According to r²SCAN, Ga2LiPd in Fm-3m, cubic has an incompressibility of 101 GPa.
At the r²SCAN level, Al4Ta2Zr in I4/mmm, tetragonal shows an incompressibility of 145 GPa.
According to r2SCAN+rVV10, NbTe3 in Cmcm, orthorhombic has an incompressibility of 43 GPa.
According to r2SCAN+rVV10, C17H14CuN3S in P-1, triclinic has an incompressibility of 15 GPa.
At the r²SCAN level, NiAs-type IrSn shows an incompressibility of 173 GPa.
At the r2SCAN+rVV10 level, CsMnSe3Sm in Cmcm, orthorhombic shows an incompressibility of 27 GPa.
At the r²SCAN level, MoTa2Zr in Immm, orthorhombic shows an incompressibility of 173 GPa.
According to r²SCAN, Cu5Mg in C2/m, monoclinic has an incompressibility of 125 GPa.